Compound & Space group & Theory & Result \\
\hline
HgBaO$_{3}$ & Pm$\bar{3}$m & r2SCAN & volume of the conventional unit cell (Z = 1) 75.65 Å³ \\
cubic lithium antimonide & - & PBEsol & unit-cell volume 273.5 Å³; number of formula units Z 4; volume per atom 17.09 Å³ \\
Na2YBiTe4 & P2/m & MACE-MPA-0 (machine-learned potential) & volume of the conventional unit cell (Z = 1) 263.8 Å³; volume per atom 32.97 Å³ \\
AuV$_{2}$TiN & P4/mmm & r2SCAN & volume of the unit cell (5 atoms) 65.80 Å³; volume per atom 13.16 Å³ \\
CsAgN$_{2}$O$_{6}$ & C2/m & r2SCANh & unit cell volume 628.0 Å³; number of formula units Z 4 \\
Te$_{4}$O$_{6}$ClF$_{3}$ & P1 & r2SCAN+D3(BJ) & unit cell volume (14 atoms) 218.1 Å³ \\
SnGeGa$_{4}$Se$_{8}$ & R3m & PBEsol & volume of the unit cell (hexagonal axes, 42 atoms) 1002 Å³ \\
Ga$_{12}$Mo & Im$\bar{3}$ & BEEF-vdW & cell volume 461.5 Å³; number of atoms in the cell 26; volume per atom 17.75 Å³ \\
TaScP$_{2}$ & P4/mmm & OFR2 & unit cell volume 67.17 Å³; number of formula units Z 1 \\
LaIn3O6 & R-3 & r2SCAN & unit cell volume (hexagonal axes, 30 atoms) 465.3 Å³ \\
Cu$_{3}$CdO$_{4}$ & Pm & PBEsol & unit-cell volume 94.34 Å³; number of atoms in the cell 8 \\
SnPb$_{2}$S$_{2}$Se & Imm2 & r2SCAN & unit cell volume 320.8 Å³; number of atoms in the cell 12 \\